Calculated properties

r2SCAN+U run on Ba1 O6 Pu1 Ti2 [P4/mmm] finished: mean Bader charge (Ba) = 1.55 e, mean Bader charge (Pu) = 2.08 e, mean Bader charge (Ti) = 2.24 e, mean Bader charge (O) = -1.35 e
r2SCAN run on Ca5AgO6 [C2/m] finished: mean Bader charge (Ag) = 0.78 e, mean Bader charge (Ca) = 1.53 e, mean Bader charge (O) = -1.41 e
r2SCAN run on Al3 Ge2 Y2 [C2/m] finished: mean Bader charge (Y) = 1.50 e, mean Bader charge (Al) = 0.16 e, mean Bader charge (Ge) = -1.74 e
r2SCAN run on manganese tetraboride [Pnnm] finished: mean Bader charge (Mn) = 0.74 e, mean Bader charge (B) = -0.19 e
r2SCAN+rVV10 run on Cs4SrCa3Br12 [Im-3m] finished: mean Bader charge (Cs) = 0.88 e, mean Bader charge (Sr) = 1.56 e, mean Bader charge (Ca) = 1.55 e, mean Bader charge (Br) = -0.81 e
r2SCAN run on Ag2 Mg5 Sr1 [Immm] finished: mean Bader charge (Sr) = 1.36 e, mean Bader charge (Mg) = 1.01 e, mean Bader charge (Ag) = -3.21 e
r2SCAN run on Fe4RuIr3 [I4/mmm] finished: mean Bader charge (Fe) = 0.78 e, mean Bader charge (Ru) = -0.38 e, mean Bader charge (Ir) = -0.91 e
r2SCAN run on Ca2 Ge3 Ir4 Ni1 [P-4m2] finished: mean Bader charge (Ca) = 1.44 e, mean Bader charge (Ni) = 0.08 e, mean Bader charge (Ir) = -1.01 e, mean Bader charge (Ge) = 0.36 e